Calculated properties

compound	space group	method	remark	result
KCoSiO4	Cc, No. 9	PBE+U	-	unit-cell volume 435.7 Å³; number of atoms in the cell 28
Mn3Fe2O2F8	P-421m	DFT-r2SCAN	-	unit-cell volume 357.9 Å³; number of atoms in the cell 30; volume per atom 11.93 Å³
Hf4AuGeC2	P-6m2	PET-OMAD-S (machine-learned potential)	-	unit-cell volume (Z = 1) 126.4 Å³
Ga2Se2S	Cm, No. 8	Hartree-Fock	-	unit-cell volume (Z = 4) 587.4 Å³
RuSi2	Fm-3m, No. 225	DFT-PBE	-	unit-cell volume 183.9 Å³; number of formula units Z 4
Lu2Mn3O7	Pnnm	DFT-r2SCAN	-	unit-cell volume (Z = 4) 579.8 Å³; volume per atom 12.08 Å³
Ti2GeN	P6_3/mmc, No. 194	DFT-r2SCAN	-	unit-cell volume 101.9 Å³; number of atoms in the cell 8
SnH2F2	C2/c	r2SCAN+D3(BJ)	doubtful	unit-cell volume (Z = 4) 248.3 Å³
LaSmBiO2	P4/mmm, No. 123	DFT-PBEsol	-	unit-cell volume (Z = 2) 223.3 Å³; volume per atom 22.33 Å³
MnAg9Au2	P4/mmm, No. 123	PET-OMat-S (machine-learned potential)	-	unit-cell volume 211.5 Å³; number of atoms in the cell 12
CuZnMo2O8	P1, No. 1	r2SCAN+U	-	unit-cell volume (Z = 3) 515.9 Å³
W3Ge2Si4	C2/m, No. 12	rev-vdW-DF2	-	unit-cell volume 258.4 Å³; number of formula units Z 2
W8CoNiSi2	P422	DFT-PBEsol	-	unit-cell volume 168.6 Å³; number of formula units Z 1
ScHf2Zr2AlN2	P3m1	SevenNet-l3i5 (machine-learned potential)	-	unit-cell volume (8 atoms) 134.7 Å³
Cu2BiSbS2Cl4	Amm2, No. 38	DFT-PBEsol	-	unit-cell volume 418.2 Å³; number of formula units Z 2
NiBi2	Pbcm	DFT-PBEsol	-	unit-cell volume 279.8 Å³; number of atoms in the cell 12; volume per atom 23.32 Å³
Ba5Ga	P4/mmm	DFT-r2SCAN	-	unit-cell volume 326.7 Å³; number of formula units Z 1; volume per atom 54.45 Å³
KLiU2S5	I4/mcm, No. 140	DFT-r2SCAN	-	unit-cell volume (Z = 4) 818.3 Å³; volume per atom 22.73 Å³
trigonal selenium	-	SCAN+rVV10	doubtful: it relaxed to a cell whose proportions differ from the given one's by over 8%	unit-cell volume (3 atoms) 80.83 Å³; volume per atom 26.94 Å³
FeCoMn	Pnma	MACE-MPA-0 (machine-learned potential)	-	unit-cell volume 129.1 Å³; number of atoms in the cell 12
In6AlAs6Sb	R3m, No. 160	PBEsol0	-	unit-cell volume (hexagonal axes) 1159 Å³; number of atoms in the cell 42
WSSe	P-3m1	PBE+D3(BJ)	-	unit-cell volume 111.7 Å³; number of formula units Z 2; volume per atom 18.61 Å³
C15 ScAl2	Fd-3m	SevenNet-0 (machine-learned potential)	-	unit-cell volume (Z = 8) 436.8 Å³
cubic HfO2	Fm-3m	r2SCAN+SOC	-	unit-cell volume 127.5 Å³; number of atoms in the cell 12